Calculated properties

Within HSE06 hybrid DFT, CsRb2PtO4 [Immm] is found to have a calculated bandgap of 2.18 eV. Within HSE06 hybrid DFT, orthorhombic BeK₂Po₂ [Ibam] is found to have a calculated bandgap of 2.47 eV. CsLaSTe [R3m] was studied in HSE06 hybrid DFT, where its calculated bandgap equals 2.33 eV. orthorhombic Ge₈MgRb₆ [Fmm2] was studied in HSE06 hybrid DFT, where its calculated bandgap equals 1.63 eV.